| Crystal | Space group | Functional | Result |
|---|---|---|---|
| HfS2 | P63mc | r2SCAN+D4 | unit cell volume (Z = 2) 138.3 Å³ |
| tetragonal intermetallic MnCo<sub>2</sub>Sn | P4/mmm, no. 123 | r²SCAN | conventional cell volume (Z = 1) 53.16 Å³; volume per atom 13.29 Å³ |
| tetragonal ytterbium scandium rhodium telluride YbScRh<sub>2</sub>Te<sub>2</sub> | P-4m2, no. 115 | r2SCAN-L | volume of the unit cell 131.0 Å³; number of atoms in the cell 6 |
| KInP2S7 | C2 | r²SCAN | unit cell volume 562.0 Å³; number of atoms in the cell 22; volume per atom 25.54 Å³ |
| PbFCl-type SrFCl | - | WC | conventional cell volume (Z = 2) 115.5 Å³; volume per atom 19.25 Å³ |
| monoclinic potassium silver selenide KAg<sub>3</sub>Se<sub>2</sub> | C2/m, no. 12 | r²SCAN | unit cell volume (Z = 4) 580.1 Å³ |
| LaY4 | R-3m | MS-PBEl | unit cell volume (hexagonal axes, Z = 3) 512.2 Å³; volume per atom 34.15 Å³ |
| InB2P2As | P3m1 | GGA-PBEsol | unit cell volume (Z = 1) 96.48 Å³ |
| K2CaCdBi2 | P-4m2 | LDA | cell volume V (Z = 1) 200.5 Å³ |
| monoclinic iron nickel silicide FeNiSi<sub>2</sub> | P2<sub>1</sub>, no. 4 | PET-OMat-S (machine-learned potential) | volume of the unit cell 88.33 Å³; number of formula units Z 2; volume per atom 11.04 Å³ |
| tetragonal intermetallic TiTa<sub>2</sub>W<sub>3</sub> | P4/mmm, no. 123 | HSE | unit-cell volume (Z = 1) 98.82 Å³ |
| CuAg3Bi2O6 | Pc | SevenNet-0 (machine-learned potential) | volume of the unit cell (Z = 2) 373.1 Å³ |